## BaRh2Sn2 (space group I4/mmm)
r2SCAN results
Eliashberg coupling constant λ: 0.25
partial λ of the lowest three phonon branches relative to λ_tot: 50 %
SC transition temperature (Tc): 0.00 K
anisotropic superconducting transition temperature: 0.00 K
renormalized Sommerfeld coefficient γ0(1 + λep): 4.6 mJ/(K² mol of formula units)
DOS at EF summed over both spin channels: 0.31 per eV per atom

## D022 Ga3Ta
r2SCAN results
Eliashberg coupling constant λ: 0.16
partial λ of the lowest three phonon branches relative to λ_tot: 31 %
SC transition temperature (Tc): 0.00 K
anisotropic superconducting transition temperature: 0.00 K
renormalized Sommerfeld coefficient γ0(1 + λep): 1.8 mJ/(K² mol of formula units)
DOS at EF summed over both spin channels: 0.16 per eV per atom